Computed values

compound & space group & case & functional & remark & result & expt. \\
\hline
AuRb$_{4}$H$_{2}$F & #10 & - & r²SCAN+rVV10 & - & zz component of the F electric-field-gradient tensor in its principal axis system -0.52 ×10²¹ V/m²; (V$_{xx}$ − V$_{yy}$)/V$_{zz}$ at the F site 0.21 & - \\
TcHg$_{2}$RbBr$_{8}$ & #2 & - & r²SCAN+rVV10 & - & avg. Bader vol. (Rb) 29.9 Å3; avg. Bader vol. (Hg) 23.5 Å3; avg. Bader vol. (Tc) 14.4 Å3; avg. Bader vol. (Br) 34.9 Å3 & - \\
Fe$_{4}$CaSi$_{6}$ & #121 & - & DFT (r2SCAN) & - & V/N 13.9 Å^3/atom & - \\
MgZnSSe & Pm & +1.6% biaxial strain in the (001) plane, other dimensions held & GW (G0W0@r²SCAN) & - & theoretical electronic band gap 3.52 eV & - \\
RuNaK$_{2}$F$_{6}$ & #14 & - & DFT (r2SCAN) & - & electron density-of-states effective mass 39 m_e; 300 K effective density of conduction-band states N$_{C}$ 6.1e+21 per cm³; CB1–CB2 separation within the CBM spin channel 0.00 eV; valence-band hole effective mass 20 m_e; hole DOS mass m$_{dh}$ 14 m_e; effective valence band density of states (300 K) 1.3e+21 per cm³ & - \\
Ti5GaSi2 & I4/mcm & - & DFT (r2SCAN) & metallic, and in good metals electrons carry most of the heat & bulk/shear modulus ratio 1.56; speed of sound (longitudinal) 7.08 km s⁻¹; sound velocity v$_{T}$ (shear mode) 4.16 km s⁻¹; mean sound velocity v$_{m}$ 4.61 km s⁻¹; Debye temperature θ$_{D}$ 548 K; minimum phonon thermal conductivity 1.4 W/(m K) & - \\
Cs$_{2}$SiH$_{6}$ & #225 & - & TASK & - & effective mass of electrons 0.45 m_e & - \\
V$_{3}$B$_{2}$ & #127 & - & DFT (PBEsol) & - & enthalpy of formation -0.78 eV atom⁻¹ & formation enthalpy = -303.76 kJ/mol (298 K) \\
Rh$_{2}$Mg$_{3}$La$_{4}$ & #10 & - & DFT (r2SCAN) & - & zz component of the Rh electric-field-gradient tensor in its principal axis system 11.4 ×10²¹ V/m²; (V$_{xx}$ − V$_{yy}$)/V$_{zz}$ at the Rh site 0.85 & - \\
stannite-type Cu$_{2}$CdSnTe$_{4}$ (001) covered by face-centered cubic Ag (100) & - & - & r²SCAN+rVV10 & - & shortest nearest-neighbor distance across the interface 2.71 angstrom; interface dipole Δ -0.505 eV & - \\
Cd$_{4}$CsP$_{2}$As & #123 & - & PBEsol+D3(BJ) & - & lowest zone-center optical phonon frequency (negative if imaginary) 45.46 cm^-1 & - \\
Cu$_{4}$Hf$_{3}$Si$_{2}$ & #189 & - & DFT (r2SCAN) & - & resistivity temperature coefficient α at 300 K 0.37 % per K; 77 K resistivity 8.3 μΩ cm; 300 K resistivity of a 8 nm line along the most conductive of the three axes 69 μΩ cm; 300 K current-weighted mean free path of conduction electrons 5.6 nm; Drude relaxation time at 300 K 15 fs; Wiedemann–Franz estimate of κ$_{e}$ at T = 300 K 14 W/(m K) & - \\
ZnCd$_{2}$O$_{3}$ & #44 & - & r²SCAN + SOC & The undoped crystal's own electrons and holes change the coefficient by 10 μV/K or more up to 10¹⁸ per cm³ at 300 K, up to 10²⁰ at 600 K and up to 10²⁰ at 900 K, and the second set's often at heavier doping and lower temperature too. Those values, of which some even have their sign reversed, hang on the gap, and on giving electrons and holes the same relaxation time. r2SCAN usually makes a gap too narrow. HSE06 gives these bands a gap of 1.25 eV & σ$_{a}$/τ (undoped, 300 K) 0.033 ×10¹⁸ per Ω m s; σ$_{a}$/τ (undoped, 600 K) 0.62 ×10¹⁸ per Ω m s; σ$_{a}$/τ (undoped, 900 K) 1.9 ×10¹⁸ per Ω m s; relaxation-time-normalized electrical conductivity of the undoped crystal parallel to the b axis at 300 K 0.038 ×10¹⁸ per Ω m s; relaxation-time-normalized electrical conductivity of the undoped crystal parallel to the b axis at 600 K 0.69 ×10¹⁸ per Ω m s; relaxation-time-normalized electrical conductivity of the undoped crystal parallel to the b axis at 900 K 2.1 ×10¹⁸ per Ω m s & - \\
ScEr$_{3}$K$_{4}$O$_{8}$ & #166 & N dopant on an O site, Wyckoff site 18h, x = 0.16, y = 0.84, z = 0.56 & r²SCAN with HSE06 band edges & further charges may be stable; 4f levels left out & (3+/+) transition level above the valence band 0.99 eV; (3+/+) transition level below the conduction band 4.51 eV; (+/0) donor level above the valence band 1.41 eV; (+/0) donor level below the conduction band 4.08 eV; (0/-) acceptor level above the valence band 2.36 eV; (0/-) acceptor level below the conduction band 3.14 eV & - \\
Y3FeAl3Si2 & P-62m & - & DFT (r2SCAN) & - & maximum local moment m$_{max}$ 2.17 μ_B; J$_{s}$ 0.00 T; absolute value of the spin polarization at E$_{F}$ 0.00 %; lowest energy among non-FM spin configurations, referenced to FM -225 meV per magnetic atom & - \\
Sr(OH)Br·4H2O & P-1 & - & r²SCAN+rVV10 & - & nearest-neighbour bond length d(O–H) 0.97 angstrom; nearest-neighbour bond length d(H–Br) 2.32 angstrom; nearest-neighbour bond length d(Sr–O) 2.56 angstrom & - \\